Calculated properties

crystal & method & separation work [J/m2] & shortest nearest-neighbor distance across the interface [angstrom] & interface dipole barrier [eV] \\
\hline
AlN(11-20) on top of MgTiO3(01-12) & r2SCAN+rVV10 & 3.13 & 1.80 & 0.586 \\